Ba$_{2}$SnGe$_{2}$ in Cmmm, No. 65 by r2SCAN -> energy above the convex hull 69 meV/atom, energy of cohesion 3.67 eV per atom, density of states at the Fermi energy 0.35 per eV per atom, band value of the electronic specific heat coefficient 4.10 mJ/(mol K²), density 5.66 g/cc, formation energy per atom including spin-orbit coupling -0.650 eV per atom
Mg2CuAu4Sn in R-3m by r2SCAN -> energy above the convex hull 68 meV/atom, energy of cohesion 3.35 eV per atom, density of states at the Fermi energy 0.27 per eV per atom, band value of the electronic specific heat coefficient 5.04 mJ/(mol K²), density 12.05 g/cc, formation energy per atom including spin-orbit coupling -0.314 eV per atom
ScTiAu$_{4}$ in P4/mmm, No. 123 by r2SCAN -> energy above the convex hull 6 meV/atom, energy of cohesion 4.41 eV per atom, density of states at the Fermi energy 0.34 per eV per atom, band value of the electronic specific heat coefficient 4.86 mJ/(mol K²), density 13.89 g/cc, formation energy per atom including spin-orbit coupling -0.702 eV per atom
AuIn$_{6}$Bi$_{2}$ in P2/m, No. 10 by r2SCAN+rVV10 -> energy above the convex hull 73 meV/atom, energy of cohesion 2.80 eV per atom, density of states at the Fermi energy 0.36 per eV per atom, band value of the electronic specific heat coefficient 7.74 mJ/(mol K²), density 8.42 g/cc, formation energy per atom including spin-orbit coupling -0.043 eV per atom
Zr$_{3}$VFe$_{8}$ in R3m, No. 160 by r2SCAN -> energy above the convex hull 45 meV/atom, energy of cohesion 5.06 eV per atom, density of states at the Fermi energy 0.82 per eV per atom, band value of the electronic specific heat coefficient 23.0 mJ/(mol K²), density 7.42 g/cc
Sc$_{5}$Co$_{4}$Zn in P4/mmm, No. 123 by r2SCAN -> energy above the convex hull 4 meV/atom, energy of cohesion 4.38 eV per atom, density of states at the Fermi energy 0.42 per eV per atom, band value of the electronic specific heat coefficient 10.0 mJ/(mol K²), density 5.40 g/cc
BiSn2S4 in R-3m by r2SCAN+rVV10 -> energy above the convex hull 112 meV/atom, energy of cohesion 3.50 eV per atom, density of states at the Fermi energy 0.60 per eV per atom, band value of the electronic specific heat coefficient 9.87 mJ/(mol K²), density 5.54 g/cc, formation energy per atom including spin-orbit coupling -0.344 eV per atom
Ti$_{4}$NbCo in C2/m, No. 12 by r2SCAN -> energy above the convex hull 92 meV/atom, energy of cohesion 5.03 eV per atom, density of states at the Fermi energy 1.09 per eV per atom, band value of the electronic specific heat coefficient 15.42 mJ/(mol K²), density 5.95 g/cc
CaZn$_{10}$Ga$_{2}$ in Fmmm, No. 69 by r2SCAN -> energy above the convex hull 80 meV/atom, energy of cohesion 1.85 eV per atom, density of states at the Fermi energy 0.22 per eV per atom, band value of the electronic specific heat coefficient 6.9 mJ/(mol K²), density 6.74 g/cc
CaPtGa$_{2}$Al in Imm2, No. 44 by r2SCAN -> energy above the convex hull 58 meV/atom, energy of cohesion 4.18 eV per atom, density of states at the Fermi energy 0.36 per eV per atom, band value of the electronic specific heat coefficient 4.20 mJ/(mol K²), density 6.95 g/cc, formation energy per atom including spin-orbit coupling -0.763 eV per atom
Co$_{3}$SiH in Pm-3m, No. 221 by r2SCAN -> energy above the convex hull 77 meV/atom, energy of cohesion 4.35 eV per atom, density of states at the Fermi energy 0.29 per eV per atom, band value of the electronic specific heat coefficient 3.45 mJ/(mol K²), density 7.98 g/cc
Sr2Au4GaAl3 in P-4m2 by r2SCAN -> energy above the convex hull 14 meV/atom, energy of cohesion 3.77 eV per atom, density of states at the Fermi energy 0.44 per eV per atom, band value of the electronic specific heat coefficient 10.4 mJ/(mol K²), density 8.70 g/cc, formation energy per atom including spin-orbit coupling -0.701 eV per atom
Cu$_{2}$Au$_{6}$Sn in C2/m, No. 12 by r2SCAN -> energy above the convex hull 62 meV/atom, energy of cohesion 3.51 eV per atom, density of states at the Fermi energy 0.29 per eV per atom, band value of the electronic specific heat coefficient 6.12 mJ/(mol K²), density 15.51 g/cc, formation energy per atom including spin-orbit coupling -0.002 eV per atom
Sr$_{2}$CuPtO$_{6}$ in I4/m, No. 87 by r2SCAN -> energy above the convex hull 60 meV/atom, energy of cohesion 4.65 eV per atom, density of states at the Fermi energy 0.38 per eV per atom, band value of the electronic specific heat coefficient 8.9 mJ/(mol K²), density 7.25 g/cc, formation energy per atom including spin-orbit coupling -1.650 eV per atom
HgInCl in I4/mmm by r2SCAN+rVV10 -> energy above the convex hull 33 meV/atom, energy of cohesion 2.21 eV per atom, density of states at the Fermi energy 0.07 per eV per atom, band value of the electronic specific heat coefficient 0.48 mJ/(mol K²), density 7.07 g/cc, formation energy per atom including spin-orbit coupling -0.632 eV per atom
NbMnRuRh in F-43m by r2SCAN -> energy above the convex hull 0.0 meV/atom, energy of cohesion 5.78 eV per atom, density of states at the Fermi energy 0.20 per eV per atom, band value of the electronic specific heat coefficient 1.88 mJ/(mol K²), density 9.78 g/cc
Ba$_{2}$CuGa$_{2}$ in C2/m, No. 12 by r2SCAN -> energy above the convex hull 111 meV/atom, energy of cohesion 3.02 eV per atom, density of states at the Fermi energy 0.59 per eV per atom, band value of the electronic specific heat coefficient 7.00 mJ/(mol K²), density 5.64 g/cc
ScPt$_{2}$Ga in Cmcm, No. 63 by r2SCAN -> energy above the convex hull 13 meV/atom, energy of cohesion 5.66 eV per atom, density of states at the Fermi energy 0.47 per eV per atom, band value of the electronic specific heat coefficient 4.44 mJ/(mol K²), density 12.66 g/cc, formation energy per atom including spin-orbit coupling -1.070 eV per atom
Sc$_{3}$Ni$_{2}$Ge$_{4}$ in C2/m, No. 12 by r2SCAN -> energy above the convex hull 0.0 meV/atom, energy of cohesion 4.87 eV per atom, density of states at the Fermi energy 0.37 per eV per atom, band value of the electronic specific heat coefficient 7.92 mJ/(mol K²), density 6.07 g/cc
Sc$_{3}$Cu$_{8}$Ag in P3m1, No. 156 by r2SCAN -> energy above the convex hull 9 meV/atom, energy of cohesion 4.06 eV per atom, density of states at the Fermi energy 0.68 per eV per atom, band value of the electronic specific heat coefficient 19.2 mJ/(mol K²), density 7.26 g/cc
BaCuBi$_{2}$ in Cmcm, No. 63 by r2SCAN+rVV10 -> energy above the convex hull 73 meV/atom, energy of cohesion 3.40 eV per atom, density of states at the Fermi energy 0.34 per eV per atom, band value of the electronic specific heat coefficient 3.20 mJ/(mol K²), density 8.60 g/cc, formation energy per atom including spin-orbit coupling -0.530 eV per atom
Y$_{6}$SbP$_{3}$Se$_{2}$ in C2/m, No. 12 by r2SCAN -> energy above the convex hull 20 meV/atom, energy of cohesion 5.44 eV per atom, density of states at the Fermi energy 0.31 per eV per atom, band value of the electronic specific heat coefficient 8.8 mJ/(mol K²), density 5.14 g/cc, formation energy per atom including spin-orbit coupling -1.900 eV per atom
Fe2AlGe in P4/mmm by r2SCAN -> energy above the convex hull 175 meV/atom, energy of cohesion 4.20 eV per atom, density of states at the Fermi energy 0.73 per eV per atom, band value of the electronic specific heat coefficient 6.88 mJ/(mol K²), density 7.16 g/cc
ZrAgIn in P6$_{3}$/mmc, No. 194 by r2SCAN -> energy above the convex hull 50 meV/atom, energy of cohesion 3.89 eV per atom, density of states at the Fermi energy 0.75 per eV per atom, band value of the electronic specific heat coefficient 5.31 mJ/(mol K²), density 8.50 g/cc